Ti₂FeZn₃ (P6₃/mmc, hexagonal) by r2SCAN meta-GGA -> largest atomic moment 2.54 μB, magnetisation 0.05 T, size of the spin polarisation at Fermi level 9 %
SrAl2PbO6 (R32) by r2SCAN meta-GGA (remark: doubtful: the gap is so narrow that the bands may be inverted) -> hole mass (harmonic mean over directions) 1.804 m_e
Ta₂O₃(TeO₃)₂ (P2₁/c, monoclinic) by r2SCAN meta-GGA -> gap slope with pressure 39.0 meV/GPa, calculated gap slope with log volume -2.04 eV, calculated least direct gap slope with log volume -1.65 eV, hydrostatic bulk modulus 52.2 GPa
Hf₄CN₃ (C2/m, monoclinic), neutral antisite N on the C sublattice, 48-atom supercell by HSE06 hybrid DFT -> density of states within about 0.4 eV of the Fermi level 0.227 states/eV per atom
LaMgB3O7 (Cmme) by r2SCAN meta-GGA -> isochoric specific heat at 298 K 0.554 J/(g K)
Ba₃PtSe₂ (Immm, orthorhombic) by r2SCAN+rVV10 -> formation energy -1.81 eV per atom
W₂Nb (Cmmm, orthorhombic) by MS2 -> density of states within about 0.2 eV of the Fermi level 0.434 states/eV per atom
PtIrS₄ (C2/m, monoclinic) by r2SCAN+rVV10 -> electrons per atom (filled shells, Pt 5d) 8.2, band centre from the Fermi level (filled shells, Pt 5d) -4.23 eV, electrons per atom (filled shells, Ir 5d) 7.5, band centre from the Fermi level (filled shells, Ir 5d) -2.93 eV, electrons per atom (filled shells, S 3p) 4.3, band centre from the Fermi level (filled shells, S 3p) -3.87 eV
W₃Pb (Pm3̄n, cubic), +0.5% (111) biaxial strain by r2SCAN+rVV10 -> volume 17.1 Å³ per atom
Y₃ZrIr₈ (R3m, rhombohedral) by r2SCAN meta-GGA -> formation energy -0.83 eV per atom
Rb₂NpZrO₆ (Fm3̄m, cubic) by r2SCAN+U -> mean Bader basin volume (Rb) 20.8 Å³, mean Bader basin volume (Np) 13.8 Å³, mean Bader basin volume (Zr) 10.4 Å³, mean Bader basin volume (O) 13.9 Å³
Ca₂AlTiO₅ (Cc, monoclinic) by r2SCAN+U -> other spins edge below the valence band top 2.99 eV, other spins edge above the conduction band bottom 0.44 eV
Sc₄In₂O₉ (P3̄c1, trigonal), antisite In on the Sc sublattice, 4d (1/3, 2/3, z) with z = 0.31, growth limit where the defect's ΔHf is lowest by r2SCAN with HSE06 band edges -> formation energy with Fermi level in mid gap -0.02 eV
Sc₂AlGaN₄ (Pm, monoclinic), 1/1 superlattice by r2SCAN meta-GGA -> electron effective mass 0.35 electron masses
ScNb₃B₈ (P6/mmm, hexagonal) by r2SCAN meta-GGA -> magnetic moment 0.00 μB per atom
HfZrRe₄ (F4̄3m, cubic) by PET-OMat-S (machine-learned potential) -> longitudinal speed of sound in a polycrystal 4.253 km/s, transverse speed of sound in a polycrystal 1.504 km/s, elastic Debye temperature 195.9 K
Ba₃LaRh₂O₉ (P3̄m1, trigonal) by r2SCAN meta-GGA -> Curie temperature 322 K, mean field temperature 610 K, Curie Weiss temperature 610 K, magnon bandwidth 484 meV
Ca2Fe5B4 (Fmmm) by r2SCAN meta-GGA -> mean Bader charge (Ca) 1.36 e, mean Bader charge (Fe) 0.10 e, mean Bader charge (B) -0.80 e
Mn₂RhIr₆ (C2/m, monoclinic) by r2SCAN meta-GGA -> log moment slope with log volume 1.10, hydrostatic bulk modulus 273 GPa
Cs2ZnF4 (I4/mmm) by r2SCAN meta-GGA -> electron density of states mass 0.47 m_e, effective density of conduction states at 300 K 8e+18 per cm³, distance to the next conduction band 1.40 eV, hole mass 4.0 m_e, hole density of states mass 19 m_e, effective density of valence states at 300 K 2.1e+21 per cm³
In₈Se₃ (R3̄m, rhombohedral) by rev-vdW-DF2 -> formation energy -0.23 eV per atom
Mg₃₀NiFeO₃₂ (P4/mmm, tetragonal) by r2SCAN+U shifted to the HSE06 gap -> refractive index at 589 nm (across c) 1.75, refractive index at 589 nm (along c) 1.76
monoclinic La₂Si₂O₇ (011) on cubic Ge (110) by r2SCAN+rVV10 with HSE06 band edges -> valence offset (film less substrate) -3.18 eV, conduction offset (film less substrate) 3.09 eV
Ti₄GaAl₃ (Pmmm, orthorhombic) by r2SCAN meta-GGA -> magnetic moment 0.00 μB per atom